First-principles data

| Crystal | Symmetry | Method | Result |
|---|---|---|---|
| monoclinic NbP2 (niobium diphosphide) | C2/m, no. 12 | hybrid DFT (HSE06) | conventional cell volume 188.7 Å³; number of formula units Z 4 |
| cubic RbGaH4 | F-43m, no. 216 | vdW-DF-cx | conventional cell volume (Z = 4) 427.9 Å³ |
| trigonal Cd2Al2Se3Te2 | P-3m1, no. 164 | r2SCAN+D3(BJ) | conventional cell volume 244.0 Å³; number of atoms in the cell 9 |
| trigonal TiSeTe | P3m1, no. 156 | PBE+D3(BJ) | conventional cell volume (3 atoms) 69.06 Å³ |
| Al5Ga3O12 | P1 | optB88-vdW | conventional cell volume (20 atoms) 178.3 Å³ |
| Mg2PtAg | Cmmm | TM | conventional cell volume 130.3 Å³; number of atoms in the cell 8 |
| tetragonal NbMoN | P4/nmm, no. 129 | rVV10 | conventional cell volume (Z = 2) 77.91 Å³ |
| trigonal CuZnAl | P-3m1, no. 164 | DFT (r2SCAN) | conventional cell volume (Z = 2) 80.64 Å³ |
| orthorhombic NaTbSiO4 | Pnma, no. 62 | DFT (r2SCAN) | conventional cell volume (Z = 4) 370.4 Å³; volume per atom 13.23 Å³ |
| tetragonal Cs2Rb2Na4Se3S | I4mm, no. 107 | DFT-PBEsol | conventional cell volume (24 atoms) 738.6 Å³ |
| trigonal Ge5Si2C | P3m1, no. 156 | HISS | conventional cell volume 151.5 Å³; number of atoms in the cell 8; volume per atom 18.94 Å³ |
| IrCuGe | Fdd2 | DFT (r2SCAN) | conventional cell volume (24 atoms) 323.0 Å³; volume per atom 13.46 Å³ |
| Nb2Ni3RhAl6 | I4mm | hybrid DFT (HSE06) | conventional cell volume (24 atoms) 326.0 Å³; volume per atom 13.58 Å³ |
| monoclinic IrSiTe | P21/c, no. 14 | GAM | conventional cell volume 237.4 Å³; number of formula units Z 4 |
| L12 Pd3Au | Pm-3m | DFT (r2SCAN) | conventional cell volume 62.19 Å³; number of atoms in the cell 4 |
| rock-salt lutetium monosulfide | - | SevenNet-l3i5 (machine-learned potential) | conventional cell volume (8 atoms) 155.9 Å³ |
| Ge2C3 | R-3m | DFT (LDA) | conventional cell volume (hexagonal axes) 317.3 Å³; number of atoms in the cell 30 |
| GePbCSn | P-4m2 | PBE+D3(BJ) | conventional cell volume (Z = 2) 190.7 Å³; volume per atom 23.84 Å³ |
| orthorhombic BaSrZr2O6 | Pmm2, no. 25 | MACE-MPA-0 (machine-learned potential) | conventional cell volume 151.3 Å³; number of formula units Z 1 |
| orthorhombic CsKCa2As2 | Pmmm, no. 47 | PET-MAD-S 1.6 (machine-learned potential) | conventional cell volume 230.1 Å³; number of formula units Z 1 |
| tetragonal Y2Os2Al2B | I4/mmm, no. 139 | DFT (r2SCAN) | conventional cell volume 259.7 Å³; number of atoms in the cell 14; volume per atom 18.55 Å³ |
| monoclinic Sr2PaN3 | C2/m, no. 12 | r2SCANh | conventional cell volume (Z = 4) 413.5 Å³ |
| orthorhombic W5Ag | Cmmm, no. 65 | DFT (r2SCAN) | conventional cell volume 194.1 Å³; number of formula units Z 2 |
| cubic Pd5Se8 | F-43m, no. 216 | DFT (r2SCAN) | conventional cell volume 1154 Å³; number of atoms in the cell 52 |